| Compound | Space group | Theory | Remark | Result |
|---|---|---|---|---|
| potassium ferrite (KFeO2) | Pbca, No. 61 | DFT (r2SCAN) | - | total spin moment per formula unit 0.00 μB |
| Ni3Mn | I4/mmm, No. 139 | DFT (r2SCAN) | - | net moment per formula unit 5.61 μB |
| Ni4RuTa | F-43m, No. 216 | DFT (LDA) | another spin order may be lower | magnetic moment per formula unit 0.94 μB |
| NiCu3Co6Ru6 | Fmm2, No. 42 | hybrid DFT (HSE06) | another spin order may be lower | total magnetization 18.74 μB per formula unit |
| VHfMg2O6 | P1, No. 1 | r²SCAN+U | - | total magnetic moment per formula unit 1.0 μB |
| EuRbO2 | R-3m, No. 166 | DFT (PBE) | - | magnetic moment 6.0 μB per formula unit |
| SnYK | P4/nmm, No. 129 | DFT (r2SCAN) | - | total magnetic moment 0.00 μB per formula unit |
| Sn2Sr | P-3m1, No. 164 | DFT (r2SCAN) | - | magnetic moment 0.00 μB per formula unit |